tetragonal CrCo2Zn2 (I4/mmm) by r2SCAN meta-GGA -> Cr-site Vzz 2.19 ×10²¹ V/m², electric field gradient asymmetry η at the chromium nucleus 0.00, abs(CQ) for Cr 7.95 MHz, highest ν_NQR(Cr) 3.98 MHz, Co-site Vzz 2.12 ×10²¹ V/m², electric field gradient asymmetry η at the cobalt nucleus 0.00
CaRh3Zn2 (P6/mmm) by r2SCAN meta-GGA -> Zn-site Vzz -7.72 ×10²¹ V/m², electric field gradient asymmetry η at the zinc nucleus 0.00, abs(CQ) for Zn 22.8 MHz, highest ν_NQR(Zn) 6.83 MHz
cubic KNbBr6 (F-43m) by r²SCAN+rVV10 -> K-site Vzz 0.00 ×10²¹ V/m², Nb-site Vzz 0.00 ×10²¹ V/m², Br-site Vzz 17.4 ×10²¹ V/m², electric field gradient asymmetry η at the bromine nucleus 0.38, abs(CQ) for Br 130 MHz, highest ν_NQR(Br) 66.3 MHz
rhombohedral CaScSe2 (R-3m) by r2SCAN meta-GGA -> Ca-site Vzz -0.30 ×10²¹ V/m², electric field gradient asymmetry η at the calcium nucleus 0.00, abs(CQ) for Ca 0.299 MHz, highest ν_NQR(Ca) 0.064 MHz, Sc-site Vzz -0.26 ×10²¹ V/m², electric field gradient asymmetry η at the scandium nucleus 0.00
monoclinic RhPt3Bi4 (P2/m) by r2SCAN meta-GGA -> Rh-site Vzz -3.39 ×10²¹ V/m², electric field gradient asymmetry η at the rhodium nucleus 0.08
hexagonal AgNb3Se6 (P63/mcm) by r2SCAN meta-GGA -> Ag-site Vzz -2.03 ×10²¹ V/m², electric field gradient asymmetry η at the silver nucleus 0.07, Se-site Vzz -6.08 ×10²¹ V/m², electric field gradient asymmetry η at the selenium nucleus 0.95
tetragonal YPt3Sb (I4mm) by r2SCAN meta-GGA -> Y-site Vzz 9.08 ×10²¹ V/m², electric field gradient asymmetry η at the yttrium nucleus 0.00, Sb-site Vzz -12.5 ×10²¹ V/m², electric field gradient asymmetry η at the antimony nucleus 0.00, abs(CQ) for Sb 164 MHz, highest ν_NQR(Sb) 49.2 MHz
Sc5TiAl6 (Immm) by r2SCAN meta-GGA -> Ti-site Vzz -0.93 ×10²¹ V/m², electric field gradient asymmetry η at the titanium nucleus 0.56, abs(CQ) for Ti 5.57 MHz, highest ν_NQR(Ti) 1.15 MHz
rhombohedral NaLi6TaO6 (R-3m) by r2SCAN meta-GGA -> Na-site Vzz -0.42 ×10²¹ V/m², electric field gradient asymmetry η at the sodium nucleus 0.00, abs(CQ) for Na 1.06 MHz, highest ν_NQR(Na) 0.531 MHz, Li-site Vzz 0.22 ×10²¹ V/m², electric field gradient asymmetry η at the lithium nucleus 0.27
monoclinic BaSr2UO6 (Pc) by r2SCAN meta-GGA -> Ba-site Vzz -9.37 ×10²¹ V/m², electric field gradient asymmetry η at the barium nucleus 0.32, abs(CQ) for Ba 53.5 MHz, highest ν_NQR(Ba) 27.2 MHz, U-site Vzz 11.3 ×10²¹ V/m², electric field gradient asymmetry η at the uranium nucleus 0.55
monoclinic Zr2TiNi2Pd2As4 (Pm) by r2SCAN meta-GGA -> Ti-site Vzz 3.27 ×10²¹ V/m², electric field gradient asymmetry η at the titanium nucleus 0.72, abs(CQ) for Ti 19.5 MHz, highest ν_NQR(Ti) 3.96 MHz
V3MoMn4 (Pmmm) by r2SCAN meta-GGA -> Mo-site Vzz -1.59 ×10²¹ V/m², electric field gradient asymmetry η at the molybdenum nucleus 0.53, abs(CQ) for Mo 0.847 MHz, highest ν_NQR(Mo) 0.242 MHz
orthorhombic NiSnGe (Pnma) by r2SCAN meta-GGA -> Sn-site Vzz 3.42 ×10²¹ V/m², electric field gradient asymmetry η at the tin nucleus 0.31, Ge-site Vzz 4.21 ×10²¹ V/m², electric field gradient asymmetry η at the germanium nucleus 0.76, abs(CQ) for Ge 19.9 MHz, highest ν_NQR(Ge) 3.16 MHz
orthorhombic KCaNb2O6F (Imma) by r2SCAN meta-GGA -> K-site Vzz -1.64 ×10²¹ V/m², electric field gradient asymmetry η at the potassium nucleus 0.14, abs(CQ) for K 2.39 MHz, highest ν_NQR(K) 1.20 MHz, Ca-site Vzz -6.48 ×10²¹ V/m², electric field gradient asymmetry η at the calcium nucleus 0.19
hexagonal CeHSe (P63/mmc) by r2SCAN meta-GGA -> H-site Vzz -0.38 ×10²¹ V/m², electric field gradient asymmetry η at the hydrogen nucleus 0.00, abs(CQ) for H 0.027 MHz, highest ν_NQR(H) 0.020 MHz, Se-site Vzz 3.00 ×10²¹ V/m², electric field gradient asymmetry η at the selenium nucleus 0.12
trigonal Rh3Sn2 (P-3m1) by r2SCAN meta-GGA -> Sn-site Vzz 5.63 ×10²¹ V/m², electric field gradient asymmetry η at the tin nucleus 0.00